Computed values

G₀W₀@r2SCAN, with spin-orbit coupling where it matters, at 300 K run on PtSeS in No. 216, start: r²SCAN, carriers: electrons finished: conduction-band density of states mass from G₀W₀ = 0.77 m_0